## ZnPd9Sb2 (space group P4/mmm, tetragonal)
r²SCAN results
interband ε2 at 0.5 eV: 51
interband ε2 at 0.75 eV: 54
interband ε2 at 1 eV: 56
interband ε2 at 1.25 eV: 55
interband ε2 at 1.5 eV: 43
interband ε2 at 2 eV: 32

## In2Ag9Mg (space group P4/mmm, tetragonal)
r²SCAN results
interband ε2 at 3 eV: 6.7
interband ε2 at 5 eV: 3.4